Calculated properties

At the r2SCAN+rVV10 level, BaDyCuTe3 (space group Cmcm) shows a unit cell volume of 740.6 Å³, a number of atoms in the cell of 24 and a volume per atom of 30.86 Å³.
At the r2SCAN level, Ga3Al4NAs6 (space group R3m) shows a unit cell volume (hexagonal axes, 42 atoms) of 881.4 Å³.
At the PBEsol level, Co7 Rh3 (space group P3m1, no. 156) shows a unit cell volume (10 atoms) of 115.2 Å³.
At the r2SCAN+rVV10 level, Ni2HfGa (space group Fm-3m) shows a unit cell volume (Z = 4) of 216.3 Å³ and a volume per atom of 13.52 Å³.
According to SevenNet-l3i5 (machine-learned potential), Ge1 O6 Si2 (space group C2, no. 5) has a unit cell volume of 245.7 Å³, a number of atoms in the cell of 18 and a volume per atom of 13.65 Å³.
According to PBEsol, Cl18 K2 Rb1 V3 (space group Imm2, no. 44) has a unit cell volume of 1341 Å³, a number of atoms in the cell of 48 and a volume per atom of 27.94 Å³.
At the rSCAN level, As1 Ca2 Cl1 (space group P4/mmm, no. 123) shows a unit cell volume of 102.3 Å³ and a number of formula units Z of 1.
At the r2SCAN level, Ga3 Rh10 Ti7 (space group C2/m, no. 12) shows a unit cell volume of 580.8 Å³ and a number of formula units Z of 2.
According to SevenNet-0 (machine-learned potential), Cu1 O2 Zn1 (space group P-4m2, no. 115) has a unit cell volume (Z = 1) of 48.41 Å³.
According to r2SCAN, Y2MgAu3Zn4 (space group P-4m2) has a unit cell volume (10 atoms) of 192.8 Å³.
At the r2SCAN level, Co1 Pd3 (space group P4/mmm, no. 123) shows a unit cell volume of 56.53 Å³ and a number of atoms in the cell of 4.
At the r2SCAN+SOC level, ZrAgIn (space group P63/mmc) shows a unit cell volume (6 atoms) of 122.5 Å³.
At the r2SCAN0 level, Cd1 Hg1 Se2 (space group Cm, no. 8) shows a unit cell volume of 459.0 Å³, a number of formula units Z of 4 and a volume per atom of 28.69 Å³.
According to r2SCAN, C1 Hf2 N2 Ti1 (space group I4/mmm, no. 139) has a unit cell volume of 134.5 Å³, a number of atoms in the cell of 12 and a volume per atom of 11.21 Å³.
At the PBEsol level, rock-salt ScN (space group Fm-3m) shows a unit cell volume of 89.02 Å³ and a number of atoms in the cell of 8.
According to optB88-vdW, Pt1 S4 Ta1 (space group P2/m, no. 10) has a unit cell volume (6 atoms) of 120.2 Å³.
According to PBEsol, Ge1 O2 (space group I4_1/amd, no. 141) has a unit cell volume of 126.1 Å³ and a number of atoms in the cell of 12.
At the rigid-ion Morse (force field) level, Mg1 O3 Ti1 (space group Cmc2_1, no. 36) shows a unit cell volume (20 atoms) of 209.0 Å³.
At the vdW-DF-C09 level, Co1 Cu3 (space group P4/mmm, no. 123) shows a unit cell volume (Z = 1) of 44.92 Å³ and a volume per atom of 11.23 Å³.
According to PET-OMat-S (machine-learned potential), Fe2 Ga2 Ir2 Ti1 Zr1 (space group I222, no. 23) has a unit cell volume (32 atoms) of 457.8 Å³ and a volume per atom of 14.31 Å³.
According to r2SCAN, Ag1 Au3 Cu2 (space group C2/m, no. 12) has a unit cell volume (12 atoms) of 186.8 Å³.
At the PBE level, Co1 La1 O3 (space group Imma, no. 74) shows a unit cell volume of 228.7 Å³ and a number of formula units Z of 4.
At the PET-OMat-S (machine-learned potential) level, Cl1 Hf4 I1 P2 Si4 (space group I4mm, no. 107) shows a unit cell volume of 436.0 Å³ and a number of atoms in the cell of 24.
According to MACE-MPA-0 (machine-learned potential), Hf1 O4 V1 (space group I4_1md, no. 109) has a unit cell volume of 278.5 Å³ and a number of atoms in the cell of 24.
At the r2SCAN level, Hf1 O8 Ti3 (space group I4/mmm, no. 139) shows a unit cell volume of 230.5 Å³ and a number of formula units Z of 2.
According to PBEsol, cubic Laves phase HoAl2 (remark: not the ground state) has a unit cell volume of 468.3 Å³ and a number of atoms in the cell of 24.
According to r2SCAN+rVV10, Bi1 Ca1 N1 (space group Pccm, no. 49) has a unit cell volume of 249.2 Å³ and a number of atoms in the cell of 12.
At the GFN1-xTB (tight binding) level, InGaN2 (space group Cm) shows a unit cell volume (16 atoms) of 238.9 Å³.
According to r2SCAN, Ga3 Sm2 Zn1 (space group Fmmm, no. 69) has a unit cell volume (Z = 8) of 1040 Å³ and a volume per atom of 21.66 Å³.
At the MACE-MPA-0 (machine-learned potential) level, Al1 Cd1 Ga3 Mg1 Se8 (space group R3m, no. 160) shows a unit cell volume (hexagonal axes) of 987.9 Å³, a number of atoms in the cell of 42 and a volume per atom of 23.52 Å³.
According to r2SCAN+rVV10, Nb1 S2 Se2 W1 (space group P3m1, no. 156) has a unit cell volume of 120.9 Å³ and a number of formula units Z of 1.
According to SG4, Zr2GeC MAX phase has a unit cell volume (Z = 2) of 128.9 Å³.